1. Cr$_2$In$_2$MnS$_6$ (space group C2/m): r2SCAN lattice vibrational free energy at 50 K 34 meV/atom, lattice vibrational free energy at 100 K 31 meV/atom, lattice vibrational free energy at 200 K 15 meV/atom, lattice vibrational free energy at 298 K -13 meV/atom, lattice vibrational free energy at 600 K -138 meV/atom, lattice vibrational free energy at 1000 K -364 meV/atom
2. LaSe$_3$Ta (space group C2/m): r2SCAN bare intraband plasma frequency ħω_p 1.92 eV, smallest principal value of unscreened ħω_p 0.86 eV, lowest plasmon energy ħω_pl 16.88 eV, solar absorptance of an opaque sample 70 %, luminous transmittance of a 10 nm thick film 53 %, hyperbolic bandwidth 0.38 eV